Computed values

At the DFT (r2SCAN) level, Y2ZnAl2 (space group Immm) shows a shortest Zn–Al bond length of 2.55 Å and a shortest Y–Al bond length of 3.14 Å.
At the DFT (r2SCAN) level, LaAu2GaAl intermetallic (space group P4/nmm) shows a shortest Au–Ga bond length of 2.55 Å, a shortest Au–Al bond length of 2.59 Å and a shortest La–Ga bond length of 3.35 Å.
According to r2SCAN+rVV10, C12H14N2O2S (space group P21) has a shortest H–O bond length of 0.98 Å, a shortest H–N bond length of 1.01 Å, a shortest C–H bond length of 1.08 Å, a shortest C–N bond length of 1.35 Å, a shortest C–C distance of 1.39 Å and a shortest C–O bond length of 1.41 Å.
At the r2SCAN+rVV10 level, Fr2ZnS2 (space group Ibam) shows a shortest Zn–S bond length of 2.39 Å and a shortest Fr–S bond length of 3.52 Å.